## KNbO8P2 [C2/c, monoclinic]
DFT-r2SCAN results
energy above the hull (EAH): 41 meV/atom
cohesive energy: 5.62 eV per atom
density: 3.13 g/cc

## OReSc3 [C2/m, monoclinic]
DFT-r2SCAN results
formation energy per atom: -1.4 eV per atom

## Cu2Ge4HfV [P4mm, tetragonal]
DFT-r2SCAN results
net magnetization: 0.0 μB per atom

## Cu2S3Si [Cmc21, orthorhombic], point defect N_S, Wyck. 4a, frac. coords. 0 0.34 0.84, most defect-favoring growth limit
r2SCAN with HSE06 band edges results
formation energy in the 0 charge state with the Fermi level at the valence band maximum: 2.23 eV
formation energy in the -1 charge state with the Fermi level at the valence band maximum: 2.35 eV